TiVZn6 (#123) by r2SCAN -> net moment 0.00 μB per atom
GdIn (#123) by r2SCAN -> net moment 0.00 μB per atom